r2SCAN+rVV10 gives C8H6Br2O4 (P21/c) a bulk modulus K of 15 GPa. r²SCAN gives Ca3Ag2Sn intermetallic (P4/mmm, #123) an average net Bader charge per Ca atom of 1.34 e, an average net Bader charge per Ag atom of -1.30 e and an average net Bader charge per Sn atom of -1.40 e. TASK predicts that C10H12As2O4 (P-1, #2) (remark: doubtful) has a hole eff. mass (directional harmonic avg.) of 4.176 m_e. r²SCAN predicts that the (101) surface plane of erbium zirconium antimonide ErZrSb (I4/mmm, #139) (outermost layer half a layer of Er, subsurface Zr and, on the other side, outermost layer half a layer of Er, subsurface Sb) has an average surface formation energy of 1.47 J/m² and a mean tensile surface stress averaged over in-plane directions of 1.1 N/m. HSE06 + spin-orbit coupling predicts that the InGaSb (In content 56.25%)/InAlAs (In content 81.25%) interface on AlSb(001) has a conduction band step from the first layer to the second layer of -0.517 eV, a valence band step from the second layer to the first layer of 0.719 eV, a calculated Eg(first layer) of 0.241 eV and a calculated Eg(second layer) of 0.443 eV. r²SCAN predicts that LaCoRu (Imma) has an absorption cross section per particle volume (C_abs/V) for a small sphere immersed in water, 400 to 700 nm of 11 μm²/μm³ and an absorption cross section per particle volume (C_abs/V) for a small sphere immersed in water, 700 to 1350 nm of 3.4 μm²/μm³. r2SCAN+U predicts that the nickel scandium aluminum oxide NiScAlO4 (Imma, #74) has a 3d orbital population per Ni atom (occupied states) of 8.2, a VBM-referenced center of mass of the occupied Ni 3d partial DOS of -2.80 eV, a 3d orbital population per Sc atom (occupied states) of 1.2, a VBM-referenced center of mass of the occupied Sc 3d partial DOS of -3.65 eV, a 3p orbital population per Al atom (occupied states) of 0.7 and a VBM-referenced center of mass of the occupied Al 3p partial DOS of -4.16 eV. r2SCAN+rVV10 gives the calcium bismuth selenide CaBi2Se4 (R-3m, #166) (at 300 K) a median group speed of heat-carrying modes in the direction of poorest heat conduction of 1.1 km/s and a median τ of heat-carrying phonons along the direction of lowest κ of 110 ps. HSE06 + spin-orbit coupling gives p-type transport in La2N2S (C2/c, #15) an absolute Seebeck coefficient S(T = 900 K) at doping level N = 1e+18 cm⁻³ of 707 μV K⁻¹, an absolute Seebeck coefficient S(T = 900 K) at doping level N = 1e+19 cm⁻³ of 528 μV K⁻¹, an absolute Seebeck coefficient S(T = 900 K) at doping level N = 1e+20 cm⁻³ of 331 μV K⁻¹ and an absolute Seebeck coefficient S(T = 900 K) at doping level N = 1e+21 cm⁻³ of 145 μV K⁻¹. r2SCAN+rVV10 predicts that the barium lanthanum telluride Ba2LaTe3 (C2/m, #12) has an average net Bader charge per Ba atom of 1.32 e, an average net Bader charge per La atom of 1.65 e and an average net Bader charge per Te atom of -1.43 e. r2SCAN + spin-orbit coupling gives the sodium manganese titanium selenide Na2MnTiSe4 (P2/m, #10) a MAE per unit volume of 0.12 MJ/m³, a magnetic anisotropy ΔE of 0.062 meV per magnetic atom, a μ₀H_a of 0.86 T, a magnetic hardness parameter κ of 1.13, a theoretical (BH)_max of 23 kJ/m³ and a total spin magnetisation (μ₀M_spin) of 0.34 T. r²SCAN gives BaCu2Ga5 intermetallic (Immm, #71) a bulk modulus K of 67 GPa. HSE06 gives LiGaSe2O6 (I-42d, #122) an electronic part of the relative permittivity (εel) of 3.01, a real part of the refractive index of 1.74, a Δn of 0.061, a reflectance in the transparent region below the gap of 0.072 and an electronic polarizability volume of 13.2 Å³ per formula unit. r²SCAN gives D022 Ni3V (I4/mmm, #139) a F_vib including zero-point energy at 50 K of 39 meV/atom, a F_vib including zero-point energy at 100 K of 38 meV/atom, a F_vib including zero-point energy at 200 K of 25 meV/atom, a F_vib including zero-point energy at 298 K of 3 meV/atom, a F_vib including zero-point energy at 600 K of -108 meV/atom and a F_vib including zero-point energy at 1000 K of -314 meV/atom. r²SCAN gives LiAu2Zn2 intermetallic (C2/m, #12) a shortest Au–Zn bond length of 2.65 Å and a shortest Li–Au bond length of 2.68 Å. r²SCAN gives the bismuth gallium tin oxide BiGaSnO5 (C2/c, #15) an incompressibility K of 107 GPa.